First-principles data

benitoite (TiBaSi3O9) | vdW-DF-cx | enthalpy of formation: -3.03 eV/atom
Pd6Ga2As (P-62m) | DFT (r2SCAN) | enthalpy of formation: -0.56 eV/atom
LiP7 (I41/acd) | DFT (r2SCAN) | enthalpy of formation: -0.20 eV/atom
InCuLa2 (P4/mmm) | DFT (r2SCAN) | enthalpy of formation: -0.36 eV/atom
FeNiN (P4/mmm) | DFT (r2SCAN) | enthalpy of formation: -0.03 eV/atom
LaAm4O10B3 (Cm) | DFT (r2SCAN) | enthalpy of formation: -2.95 eV/atom
rocksalt LaN | r²SCAN0 | enthalpy of formation: -1.57 eV/atom; vs experiment: formation enthalpy -72 kcal/mol (NaCl type)
IrV2C (P63/mmc) | DFT (r2SCAN) | enthalpy of formation: -0.62 eV/atom
AcLaLi2Si2 (P-3m1) | DFT (r2SCAN) | enthalpy of formation: -0.58 eV/atom
Pd2Ca2O5 (P21/m) | DFT (r2SCAN) | enthalpy of formation: -1.75 eV/atom
Pb2TlCl6 (P42/mnm) | r²SCAN+rVV10 | enthalpy of formation: -1.20 eV/atom
CuTlSb2S4 (Cmcm) | DFT (r2SCAN) | enthalpy of formation: -0.30 eV/atom